{"compound": "m-HfO2", "system": "Ba(Hf)–Ba(Hf)", "method": "HSE06", "remark": "Ba_Hf–Ba_Hf(-2) has rearranged away from the named sites", "spin magnetic moment in the -2 charge state [μB]": 0}